Calculations on thio-LISICON Li₄GeS₄ with revPBE+D3 yield a computed band gap of 2.43 eV. In experiments on it, the band gap is 4.13 eV (orthorhombic).